First-principles data

At the PBEsol level, orthorhombic Co2Ni2Cu3 in Imm2 shows a near-Fermi-level density of states (DOS, window half-width ≈ 0.2 eV) of 1.068 states/eV per atom, a spin polarisation near the Fermi level of -66.42 % and a largest local spin magnetic moment μ_spin of 1.666 μB.
According to r2SCAN, orthorhombic Y4PtGa3 in Imm2 (pressurized to 1 GPa) has a near-Fermi-level density of states (DOS, window half-width ≈ 0.2 eV) of 0.612 states/eV per atom.
According to r²SCAN+SOC, monoclinic Ba2AuIn3 in Cm (biaxially strained by +3% in the (001) plane) has a near-Fermi-level density of states (DOS, window half-width ≈ 0.2 eV) of 0.667 states/eV per atom, a strain energy of 11.16 meV/atom and an average in-plane stress (tensile positive) of 1.843 GPa.
At the HISS level, rhombohedral SrNiAuCd in R3m shows a near-Fermi-level density of states (DOS, window half-width ≈ 0.2 eV) of 0.361 states/eV per atom and a mean Fermi speed of 7.545 10⁵ m/s.
According to OFR2, rhombohedral CuPd5 in R32 has a near-Fermi-level density of states (DOS, window half-width ≈ 0.2 eV) of 1.910 states/eV per atom.
At the LDA (VWN) level, AlB2 in P6/mmm shows a near-Fermi-level density of states (DOS, window half-width ≈ 0.2 eV) of 0.124 states/eV per atom.
At the r2SCAN level, rhombohedral Hf3ON in R3m (using the Hf3CN cell parameters) shows a near-Fermi-level density of states (DOS, window half-width ≈ 0.2 eV) of 0.366 states/eV per atom, an isotropically averaged Drude plasma energy of 4.731 eV, a bare in-plane plasma frequency ωp,ab of 3.829 eV, a c-axis Drude plasma frequency of 6.151 eV, a direction-averaged ρλ of 13.87 10⁻¹⁶ Ω m² and a basal-plane ρλ of 20.23 10⁻¹⁶ Ω m².
According to PBEsol, tetragonal SrPtGa3 in I4mm has a near-Fermi-level density of states (DOS, window half-width ≈ 0.2 eV) of 0.412 states/eV per atom, a shear modulus (VRH average) of 32.03 GPa, a Hill-averaged Young's modulus of 84.46 GPa, an elastic stiffness c11 of 118.5 GPa, an elastic stiffness c12 of 36.65 GPa and an elastic stiffness c13 of 67.01 GPa.
According to WC, tetragonal Mg2ZrRh4In in P4/mmm (remark: doubtful: the average over energy may be far from the value at the Fermi level itself, and can even change the other way) has a near-Fermi-level density of states (DOS, window half-width ≈ 0.2 eV) of 0.230 states/eV per atom.
At the r²SCAN+rVV10+SOC level, the (001) facet of orthorhombic Rh5CuAl6 in Immm (6.4 Å thick layer) (remark: doubtful) shows a near-Fermi-level density of states (DOS, window half-width ≈ 0.2 eV) of 0.310 states/eV per atom.
At the r²SCAN+SOC level, monoclinic La2Zn2Cu in C2/m shows a near-Fermi-level density of states (DOS, window half-width ≈ 0.2 eV) of 0.722 states/eV per atom.
At the r2SCAN level, tetragonal SrCuO2 (+0.75% strain applied along the [100] axis) shows a near-Fermi-level density of states (DOS, window half-width ≈ 0.2 eV) of 0.174 states/eV per atom, a mean Fermi speed of 6.905 10⁵ m/s, a strain energy of 0.471 meV/atom and a stress along the uniaxial loading direction (positive for tension) of 1.511 GPa.
At the HSE06 level, orthorhombic SrAu2GaSn in Imm2 shows a near-Fermi-level density of states (DOS, window half-width ≈ 0.2 eV) of 0.398 states/eV per atom.
At the r²SCAN+SOC level, IrSnTe4 in C2/m (+4.5% uniaxial strain along [001], other dimensions held) shows a near-Fermi-level density of states (DOS, window half-width ≈ 0.2 eV) of 0.399 states/eV per atom.
At the PBEsol level, Nb5Ru in P4/mmm (+0.8% uniaxial strain along [100]) shows a near-Fermi-level density of states (DOS, window half-width ≈ 0.2 eV) of 0.777 states/eV per atom, a strain energy of 0.656 meV/atom and a stress along the uniaxial loading direction (positive for tension) of 1.500 GPa.
According to rMGGAC, layered perovskite Sr2MoO4 in I4/mmm (-1% strain applied along the [001] axis) has a near-Fermi-level density of states (DOS, window half-width ≈ 0.2 eV) of 0.359 states/eV per atom.
At the PBEsol level, Ga3BN3P in Cm (at 9 GPa) shows a near-Fermi-level density of states (DOS, window half-width ≈ 0.2 eV) of 0.049 states/eV per atom.
At the r2SCAN level, Mn5Ga in Cmmm (+0.5% biaxial strain in the (001) plane) (remark: doubtful) shows a near-Fermi-level density of states (DOS, window half-width ≈ 0.2 eV) of 0.844 states/eV per atom, a spin polarisation near the Fermi level of 23.25 % and a largest local spin magnetic moment μ_spin of 3.127 μB.
At the TASK level, rhombohedral ordered Cd0.25Hg0.75S0.75Se0.25 in R3m shows a near-Fermi-level density of states (DOS, window half-width ≈ 0.2 eV) of 0.396 states/eV per atom.
At the PBEsol level, tetragonal BaAg2As2 in I4/mmm (pressurized to 2 GPa) shows a near-Fermi-level density of states (DOS, window half-width ≈ 0.2 eV) of 0.402 states/eV per atom.
At the WC level, cubic La6LuScO2 in Fm-3m (biaxially strained by +0.5% in the (001) plane) shows a near-Fermi-level density of states (DOS, window half-width ≈ 0.2 eV) of 0.910 states/eV per atom.
At the mTASK level, tetragonal CaPdNiGa2 in I-4m2 (pressurized to 2.5 GPa) shows a near-Fermi-level density of states (DOS, window half-width ≈ 0.2 eV) of 0.425 states/eV per atom.
According to HSE06, Hf3W2C2N3 in R3m has a near-Fermi-level density of states (DOS, window half-width ≈ 0.2 eV) of 0.314 states/eV per atom.
At the r²SCAN+SOC level, the (100) surface of BaIrPdIn2 in P4/nmm (9.3 Å film) shows a near-Fermi-level density of states (DOS, window half-width ≈ 0.2 eV) of 0.558 states/eV per atom.